r²SCAN with the gap of HSE06, with independent particles gives Ag3SnGe3SiP6 (Cm) a film's extinction coefficient k at 365 nm of 2.48 and a film's refractive index n at 365 nm of 4.07.
r²SCAN, with independent particles predicts that Sc4CoRu (I422) has a film's extinction coefficient k at 365 nm of 2.81 and a film's refractive index n at 365 nm of 2.46.
r²SCAN with the gap of HSE06, with independent particles gives cubic BaZrO3 (Pm-3m) a film's extinction coefficient k at 365 nm of 0.00 and a film's refractive index n at 365 nm of 2.15.
r²SCAN, with independent particles gives Dy5Sb2 (Cmcm) a film's extinction coefficient k at 365 nm of 2.02 and a film's refractive index n at 365 nm of 2.59.
r²SCAN, with independent particles predicts that SrIn2As2 (P63/mmc) has a film's extinction coefficient k at 365 nm of 2.57 and a film's refractive index n at 365 nm of 3.86.